Computed values

- La<sub>2</sub>CuScS<sub>5</sub> (No. 62): r2SCAN meta-GGA electron mass parallel to the b-axis 0.49 m0, effective electron mass in the c direction 0.55 m0, electron mass parallel to the a-axis 1.1 m0
- C<sub>11</sub>H<sub>15</sub>CrN<sub>2</sub>O<sub>10</sub> (No. 15): r2SCAN+rVV10 shifted to the HSE06 gap direct absorption onset at α = 1 μm⁻¹ 3.92 eV, computed optical absorption onset relative to E<sub>g</sub> 0.33 eV, direct absorption onset at α = 10 μm⁻¹ 4.57 eV, α<sub>dir</sub>(589 nm) 0.00 per μm, limiting efficiency of a 0.5-micrometre-thick solar cell based on the direct absorption spectrum 0.2 %
- La<sub>2</sub>GeP (No. 63): r2SCAN+rVV10 mean energy of the filled germanium 4p states measured from the Fermi level -2.34 eV, P 3p orbital occupancy per atom 3.8, mean energy of the filled phosphorus 3p states measured from the Fermi level -2.29 eV
- Zr<sub>3</sub>Pd<sub>2</sub>Zn<sub>7</sub> (No. 166): r2SCAN meta-GGA cell volume per atom 16 Å^3/atom